Calculated properties

compound, space group, method, result
rock-salt InSb, Fm-3m, r2SCAN+rVV10, volume of the conventional unit cell (8 atoms) 221.9 Å³
YTeCl, "Pmmn, orthorhombic", r2SCAN+rVV10, unit cell volume 197.5 Å³; number of formula units Z 2
Ti4AgGa7Al4, "Immm, orthorhombic", r2SCAN, unit-cell volume (32 atoms) 490.6 Å³; volume per atom 15.33 Å³
Sr8RuIrO12, "R-3, rhombohedral", PBEsol, "unit cell volume (hexagonal axes, 66 atoms) 959.7 Å³"